With r²SCAN, we obtain for La₂Cu₂AsO₂S (space group P4mm) an electrons per atom (filled shells, As 4s) of 1.7, a band centre from the Fermi level (filled shells, As 4s) of -10.94 eV, an electrons per atom (filled shells, As 4p) of 4.0, a band centre from the Fermi level (filled shells, As 4p) of -2.69 eV, an electrons per atom (filled shells, O 2p) of 4.6 and a band centre from the Fermi level (filled shells, O 2p) of -3.52 eV.

Calculations on CoNi₁₄Al (space group Amm2) with r²SCAN yield an electrons per atom (filled shells, Co 3d) of 7.8, a band centre from the Fermi level (filled shells, Co 3d) of -2.71 eV, an electrons per atom (filled shells, Ni 3d) of 8.8, a band centre from the Fermi level (filled shells, Ni 3d) of -2.31 eV, an electrons per atom (filled shells, Al 3p) of 2.6 and a band centre from the Fermi level (filled shells, Al 3p) of -4.51 eV.

With r²SCAN, we obtain for Sc₂GaN (space group R3̄m) an electrons per atom (filled shells, Sc 3d) of 1.6, a band centre from the Fermi level (filled shells, Sc 3d) of -2.54 eV, an electrons per atom (filled shells, Ga 4s) of 1.3, a band centre from the Fermi level (filled shells, Ga 4s) of -5.80 eV, an electrons per atom (filled shells, Ga 4p) of 2.3 and a band centre from the Fermi level (filled shells, Ga 4p) of -2.01 eV.

With r²SCAN, we obtain for Zn4InGa (space group F-43m) an electrons per atom (filled shells, Ga 4s) of 1.6, a band centre from the Fermi level (filled shells, Ga 4s) of -5.31 eV, an electrons per atom (filled shells, Ga 4p) of 2.6 and a band centre from the Fermi level (filled shells, Ga 4p) of -3.91 eV.

Calculations on Ca₂NiCuAs₂ (space group P6̄m2) with r²SCAN yield an electrons per atom (filled shells, As 4p) of 4.6 and a band centre from the Fermi level (filled shells, As 4p) of -3.03 eV.

Calculations on FrBaPS4 (space group Pnma) with r2SCAN+rVV10 yield an electrons per atom (filled shells, Ba 5p) of 6.0, a band centre from the valence band top (filled shells, Ba 5p) of -12.01 eV, an electrons per atom (filled shells, P 3p) of 2.8, an electrons per atom (filled shells, S 3p) of 4.9 and a band centre from the valence band top (filled shells, S 3p) of -1.98 eV.

With r2SCAN+rVV10, we obtain for Ge₄Te₉ (space group Pca2₁) an electrons per atom (filled shells, Ge 4s) of 1.4, a band centre from the valence band top (filled shells, Ge 4s) of -9.25 eV, an electrons per atom (filled shells, Ge 4p) of 2.5, an electrons per atom (filled shells, Te 5s) of 1.8, a band centre from the valence band top (filled shells, Te 5s) of -10.72 eV and an electrons per atom (filled shells, Te 5p) of 4.1.

With r²SCAN, we obtain for Au₆GaSb₂ (space group C2/m) an electrons per atom (filled shells, Au 5d) of 9.7, a band centre from the Fermi level (filled shells, Au 5d) of -4.60 eV, an electrons per atom (filled shells, Ga 4s) of 1.5, a band centre from the Fermi level (filled shells, Ga 4s) of -6.06 eV, an electrons per atom (filled shells, Ga 4p) of 2.0 and a band centre from the Fermi level (filled shells, Ga 4p) of -4.29 eV.

Calculations on AgCdBr₄ (space group P2/m) with r2SCAN+rVV10 yield an electrons per atom (filled shells, Ag 4d) of 9.6, a band centre from the valence band top (filled shells, Ag 4d) of -3.32 eV, an electrons per atom (filled shells, Cd 4d) of 10, a band centre from the valence band top (filled shells, Cd 4d) of -7.44 eV, an electrons per atom (filled shells, Br 4p) of 5.5 and a band centre from the valence band top (filled shells, Br 4p) of -2.02 eV.

With r²SCAN, we obtain for K₂RuO₃(OH)₂ (space group P2₁2₁2₁) an electrons per atom (filled shells, K 3p) of 6.0, a band centre from the valence band top (filled shells, K 3p) of -12.19 eV, an electrons per atom (filled shells, Ru 4d) of 5.4, a band centre from the valence band top (filled shells, Ru 4d) of -4.84 eV, an electrons per atom (filled shells, O 2p) of 4.9 and a band centre from the valence band top (filled shells, O 2p) of -3.11 eV.

With r²SCAN, we obtain for YCo₂Si₄ (space group Pnma) an electrons per atom (filled shells, Y 4d) of 2.6, a band centre from the Fermi level (filled shells, Y 4d) of -3.58 eV, an electrons per atom (filled shells, Co 3d) of 8.1, a band centre from the Fermi level (filled shells, Co 3d) of -2.16 eV, an electrons per atom (filled shells, Si 3p) of 2.7 and a band centre from the Fermi level (filled shells, Si 3p) of -4.20 eV.

With r²SCAN, we obtain for Y₄HfIn₅ (space group P4/mmm) an electrons per atom (filled shells, In 5p) of 2.2 and a band centre from the Fermi level (filled shells, In 5p) of -2.47 eV.

With r²SCAN, we obtain for Y₈Pt₃Se₄S (space group R3̄m) an electrons per atom (filled shells, Y 4d) of 2.0, a band centre from the Fermi level (filled shells, Y 4d) of -3.11 eV, an electrons per atom (filled shells, Pt 5d) of 9.0, a band centre from the Fermi level (filled shells, Pt 5d) of -3.72 eV, an electrons per atom (filled shells, Se 4p) of 4.7 and a band centre from the Fermi level (filled shells, Se 4p) of -4.34 eV.

With r2SCAN+rVV10, we obtain for C₉H₅FN₂O₃ (space group P2₁/c) an electrons per atom (filled shells, N 2p) of 2.5, a band centre from the valence band top (filled shells, N 2p) of -5.11 eV, an electrons per atom (filled shells, F 2p) of 5.3 and a band centre from the valence band top (filled shells, F 2p) of -5.51 eV.

With r²SCAN, we obtain for Zn₃Ga₄Al₂ (space group P3m1) an electrons per atom (filled shells, Al 3p) of 2.3 and a band centre from the Fermi level (filled shells, Al 3p) of -4.40 eV.

With r²SCAN, we obtain for K2Mg2O3 (space group P21/c) an electrons per atom (filled shells, K 3p) of 6.0, a band centre from the valence band top (filled shells, K 3p) of -12.30 eV, an electrons per atom (filled shells, O 2p) of 5.5 and a band centre from the valence band top (filled shells, O 2p) of -1.07 eV.

Calculations on BiZrS₂ (space group C2/c) with r²SCAN yield an electrons per atom (filled shells, Bi 6s) of 1.9, a band centre from the Fermi level (filled shells, Bi 6s) of -10.99 eV, an electrons per atom (filled shells, Bi 6p) of 2.8, a band centre from the Fermi level (filled shells, Bi 6p) of -2.87 eV, an electrons per atom (filled shells, Zr 4d) of 2.8 and an electrons per atom (filled shells, S 3p) of 4.6.

With r²SCAN, we obtain for NiRhCu₆ (space group Amm2) an electrons per atom (filled shells, Ni 3d) of 8.9, a band centre from the Fermi level (filled shells, Ni 3d) of -1.49 eV, an electrons per atom (filled shells, Rh 4d) of 8.6, a band centre from the Fermi level (filled shells, Rh 4d) of -2.54 eV, an electrons per atom (filled shells, Cu 3d) of 9.8 and a band centre from the Fermi level (filled shells, Cu 3d) of -2.85 eV.

With r2SCAN+rVV10, we obtain for C13H12N4O3S (space group P21/m) an electrons per atom (filled shells, C 2p) of 2.5, a band centre from the valence band top (filled shells, C 2p) of -5.90 eV, an electrons per atom (filled shells, H 1s) of 0.7, a band centre from the valence band top (filled shells, H 1s) of -6.01 eV, an electrons per atom (filled shells, O 2p) of 4.6 and a band centre from the valence band top (filled shells, O 2p) of -3.73 eV.

With r2SCAN+rVV10, we obtain for BaPb₂O₂Te (space group P2₁/m) an electrons per atom (filled shells, Ba 5p) of 5.9, a band centre from the valence band top (filled shells, Ba 5p) of -11.75 eV, an electrons per atom (filled shells, Pb 6s) of 1.8, a band centre from the valence band top (filled shells, Pb 6s) of -6.75 eV, an electrons per atom (filled shells, Pb 6p) of 1.4 and a band centre from the valence band top (filled shells, Pb 6p) of -2.79 eV.

With r²SCAN, we obtain for Y₈CAs₄S₃ (space group R3̄m) an electrons per atom (filled shells, Y 4d) of 2.0, an electrons per atom (filled shells, C 2p) of 3.4, a band centre from the Fermi level (filled shells, C 2p) of -1.96 eV, an electrons per atom (filled shells, As 4s) of 1.5, a band centre from the Fermi level (filled shells, As 4s) of -11.05 eV and an electrons per atom (filled shells, As 4p) of 4.0.

With r2SCAN+U, we obtain for Ni₂ScTaO₆ (space group R3) an electrons per atom (filled shells, O 2p) of 5.0 and a band centre from the valence band top (filled shells, O 2p) of -2.85 eV.

With r²SCAN, we obtain for BaGaSn (space group P63/mmc) an electrons per atom (filled shells, Ba 5p) of 6.0, a band centre from the Fermi level (filled shells, Ba 5p) of -13.90 eV, an electrons per atom (filled shells, Ga 4s) of 1.3, a band centre from the Fermi level (filled shells, Ga 4s) of -6.37 eV, an electrons per atom (filled shells, Ga 4p) of 2.5 and a band centre from the Fermi level (filled shells, Ga 4p) of -2.64 eV.

Calculations on ordered Ba₀.₅Sr₀.₅PdAs₂ (space group Amm2) with r²SCAN yield an electrons per atom (filled shells, Ba 5p) of 6.0, a band centre from the Fermi level (filled shells, Ba 5p) of -13.35 eV, an electrons per atom (filled shells, Pd 4d) of 9.2, a band centre from the Fermi level (filled shells, Pd 4d) of -3.47 eV, an electrons per atom (filled shells, As 4s) of 1.8 and a band centre from the Fermi level (filled shells, As 4s) of -10.91 eV.